Simulation summary

Compound; System; Method; Unpaired electrons outside 4f shells (charge +1); Unpaired electrons outside 4f shells (charge 0); Unpaired electrons outside 4f shells (charge -1)
double perovskite Sr2NdTaO6; strontium-on-neodymium antisite defect; r²SCAN with HSE06 band edges; 0.00; 1; 0.00